First-principles data

orthorhombic Pt4Y3Ca3 (No. 38) was studied in r²SCAN, where its unit cell volume (Z = 2) equals 480.0 Å³. orthorhombic Ga5AuMg6 (No. 65) was studied in r²SCAN, where its unit-cell volume (24 atoms) equals 440.6 Å³. monoclinic GaIn2N3 (No. 8) was studied in GGA-PBEsol, where its unit cell volume (24 atoms) equals 336.5 Å³. Within SevenNet-0+D3(BJ) (machine-learned potential), Suzuki phase CdNa6Cl8 is found to have a volume of the unit cell (60 atoms) of 1382 Å³ and a volume per atom of 23.03 Å³. Within OFR2, tetragonal B3As2Sb (No. 119) is found to have a unit cell volume (Z = 2) of 181.9 Å³. Within GGA-PBEsol, hexagonal molybdenum phosphide (No. 187) is found to have a unit cell volume (Z = 1) of 28.29 Å³. Within rev-vdW-DF2, monoclinic ZnSr2AsSb (No. 11) is found to have a cell volume of 314.1 Å³ and a number of formula units Z of 2. hexagonal Al4SiC4 was studied in r²SCAN, where its cell volume (Z = 2) equals 201.6 Å³. monoclinic Tl2Li3Br5 (No. 12) was studied in r²SCAN+rVV10, where its cell volume equals 537.6 Å³ and its number of atoms in the cell equals 20. Within r²SCAN, CuPt2Zn (I-4m2) is found to have a cell volume of 112.2 Å³ and a number of formula units Z of 2. Within GGA-PBE, α-hafnium (remark: doubtful) is found to have a cell volume V of 45.13 Å³, a number of atoms in the cell of 2 and a volume per atom of 22.56 Å³. Within r²SCAN+rVV10, orthorhombic TiZrBa2O6 (No. 38) is found to have a volume of the conventional unit cell of 278.6 Å³ and a number of formula units Z of 2. Within GGA-PBE, cubic Cu3Ga (No. 221) is found to have a volume of the unit cell of 51.22 Å³ and a number of formula units Z of 1. Within r²SCAN, Ca2AlCl7 (C2) is found to have a unit cell volume of 561.6 Å³ and a number of atoms in the cell of 20. tetragonal HgMgS2 (No. 115) was studied in LDA, where its cell volume V equals 92.64 Å³ and its number of formula units Z equals 1. Within r²SCAN, hexagonal Ru2W (No. 194) is found to have a conventional cell volume of 85.95 Å³, a number of atoms in the cell of 6 and a volume per atom of 14.33 Å³. heazlewoodite (nickel subsulphide) was studied in PET-OMAD-S (machine-learned potential), where its unit cell volume (hexagonal axes, Z = 3) equals 192.4 Å³. Within r²SCAN+rVV10, triclinic Ca3SrSb4S8F4 (No. 1) is found to have a cell volume V of 427.6 Å³ and a number of formula units Z of 1. Within PET-MAD-S 1.6 (machine-learned potential), cubic Nb3ZrN4 (No. 221) is found to have a conventional cell volume (Z = 1) of 89.12 Å³. Within r²SCAN+rVV10, monoclinic CsSiO3H (No. 9) is found to have a unit cell volume of 360.5 Å³ and a number of atoms in the cell of 24. orthorhombic PbTi5 (No. 65) was studied in r²SCAN, where its unit-cell volume (12 atoms) equals 218.5 Å³. tetragonal La8As5P (No. 82) was studied in r²SCAN+rVV10, where its conventional cell volume equals 765.5 Å³ and its number of formula units Z equals 2. tetragonal PbSi4C5 (No. 119) was studied in GFN1-xTB (tight binding), where its unit cell volume equals 245.4 Å³ and its number of formula units Z equals 2. Within r²SCAN, CaMgSi2As4 (I-4) is found to have a unit cell volume of 383.5 Å³, a number of formula units Z of 2 and a volume per atom of 23.97 Å³.